Simulation summary

Calculations on NiZn2 (P4/mmm) with r²SCAN yield an interband ε2 (0.5 eV) of 23, an interband ε2 (0.75 eV) of 5.0, an interband ε2 (1 eV) of 3.1, an interband ε2 (1.25 eV) of 4.6, an interband ε2 (1.5 eV) of 9.3 and an interband ε2 (2 eV) of 9.3.
Calculations on antisite Sb on the As sublattice (Sb_As) in ordered AlSb₀.₇₅As₀.₂₅ (P4̄3m) (under the most favorable growth conditions for the defect) with r2SCAN+rVV10 with HSE06 band edges (remark: Its formation energy is below zero at every Fermi level, so either the crystal takes up this defect in bulk, or a competing phase that would limit it isn't listed) yield a formation energy with Fermi level in mid gap of -0.15 eV.